Simulation summary

zincblende AlN, (1 1 0) surface, film thickness 18.6 Å / DFT (PBEsol) / γ_surf 2.44 J/m²